Cu₂PS₈Sb (C2, monoclinic)
functional: rVV10
cell volume V (Z = 2): 594.4 Å³
volume per atom: 24.77 Å³

Al₈S₃Se₃Te₂ (P3m1, trigonal)
functional: PBE+D3(BJ)
cell volume V: 394.7 Å³
number of formula units Z: 1

alpha-SnO (P4/nmm)
functional: DFT (LDA)
cell volume V: 66.56 Å³
number of formula units Z: 2

Cl₂O₂Pb₂Zn (C2/m, monoclinic)
functional: r²SCAN+rVV10
cell volume V: 276.3 Å³
number of formula units Z: 2

Mg₆S₅Se (C222, orthorhombic)
functional: PET-OMAD-S (machine-learned potential)
cell volume V: 554.7 Å³
number of atoms in the cell: 24

lithium rhodium sulfide LiRhS₂ (R3̄m, rhombohedral)
functional: DFT-PBEsol
cell volume V (hexagonal axes): 185.3 Å³
number of atoms in the cell: 12

NiCuAl₂ intermetallic (P4mm, tetragonal)
functional: MACE-MPA-0 (machine-learned potential)
cell volume V (4 atoms): 51.86 Å³

K₄P₂O₆·4H₂O (P2₁/c, monoclinic)
functional: r²SCAN+rVV10
cell volume V (Z = 2): 613.9 Å³

strontium niobium oxide SrNb₂O₄ (Pbcm, orthorhombic)
functional: r²SCAN+rVV10
cell volume V (28 atoms): 372.1 Å³

Sr₃PtZn₂ intermetallic (Pnma, orthorhombic)
functional: DFT (r2SCAN)
cell volume V: 712.8 Å³
number of formula units Z: 4

AsFeMn₂O₈ (Cmmm, orthorhombic)
functional: r²SCAN+U
cell volume V (24 atoms): 228.0 Å³

C₄S₆ (P2₁/c, monoclinic)
functional: r²SCAN+D3(BJ)
cell volume V (20 atoms): 382.8 Å³

Mg₄RhPd intermetallic (P4/mmm, tetragonal)
functional: SCAN+rVV10
cell volume V: 101.3 Å³
number of formula units Z: 1

cesium lithium lanthanum fluoride Cs₂LiLaF₆ (Fm3̄m, cubic)
functional: DFT (r2SCAN)
cell volume V (40 atoms): 723.4 Å³

Mo₂IrNi intermetallic (P4/mmm, tetragonal)
functional: DFT (r2SCAN)
cell volume V (4 atoms): 55.46 Å³

TaW₂ intermetallic (I4/mmm, tetragonal)
functional: DFT (LDA)
cell volume V: 95.67 Å³
number of formula units Z: 2